{"formula": "K3NaSn3Se8", "sg": "P4/nbm", "case": "neutral selenium monovacancy (VSe), Se-rich growth conditions", "xc": "r2SCAN", "defect formation energy [eV]": 1.33}
{"formula": "Na3O(NO2)", "sg": "I4cm", "xc": "r2SCAN", "ab-plane hole mass [m₀]": 6.0, "c-axis hole effective mass [m₀]": 7.7}
{"formula": "Ba4AuGa", "sg": "P4/mmm", "xc": "r²SCAN+rVV10", "shortest Ba–Au distance [Å]": 3.42, "shortest Ba–Ga distance [Å]": 3.45}
{"formula": "TiCoAgAl", "sg": "I-4m2", "xc": "PBEsol", "lowest zone-center optical phonon frequency (negative if imaginary) [cm⁻¹]": 114.2}
{"formula": "PtTaBr6", "sg": "C2/m", "xc": "HSE06", "computed electronic band gap [eV]": 0.00}
{"formula": "Ca3Pd2In3", "sg": "P-62m", "xc": "r2SCAN", "avg. Bader charge (Ca) [e]": 1.35, "avg. Bader charge (Pd) [e]": -1.27, "avg. Bader charge (In) [e]": -0.51}
{"formula": "Nb5Ir", "sg": "Cmmm", "xc": "r2SCAN", "absorptive part of the interband relative permittivity at 0.5 eV": 86, "absorptive part of the interband relative permittivity at 0.75 eV": 66, "absorptive part of the interband relative permittivity at 1 eV": 52, "absorptive part of the interband relative permittivity at 1.25 eV": 44, "absorptive part of the interband relative permittivity at 1.5 eV": 40, "absorptive part of the interband relative permittivity at 2 eV": 35}
{"formula": "Co2SbTe (11-23)", "sg": "P-6m2", "xc": "r²SCAN+rVV10", "specific surface energy [J m-2]": 1.01}